First-principles data

Within r2SCAN+U, inverse spinel NiFe2O4 [P4122] is found to have an effective mass of conduction electrons within the a–b plane of 21 m0 and a m_e*[001] of 5.8 m0.
Within r2SCAN+rVV10, In2GeI8 [C2/m] is found to have a d_NN(In–I) of 2.69 angstrom and a d_NN(Ge–I) of 3.00 angstrom.
Within SevenNet-0 (machine-learned potential), Hg3Pb4S3Se4 [R3m] is found to have a V/N of 27.4 A^3/atom.
CsInPuSe3 [P21/m] was studied in r2SCAN+rVV10, where its net magnetization equals 0.78 μB/atom.
Fe2Ir [Cmcm] was studied in r2SCAN meta-GGA, where its stiffness coefficient c44 equals 61.1 GPa, its stiffness coefficient c55 equals 143 GPa and its stiffness coefficient c66 equals 133 GPa.
Within MS1, Ga_{Si} in Sn3Ge8Si [P3m1] (1 in 4) (remark: doubtful: it includes the strain energy of another functional's geometry) is found to have an energy of substitution of -0.36 eV.
HgIn4I2Cl2 [C2/m] was studied in r2SCAN+rVV10, where its magnitude of e²qQ/h at the Cl site equals 6.72 MHz and its frequency of the uppermost Cl NQR line equals 3.38 MHz.
Rb6AuI2Cl3 [C2/m] was studied in r2SCAN+rVV10, where its energy above the convex hull equals 35 meV per atom, its crystal binding energy relative to isolated atoms equals 3.02 eV atom⁻¹, its crystal density equals 3.68 g/cm³ and its formation enthalpy with spin-orbit coupling equals -1.703 eV atom⁻¹.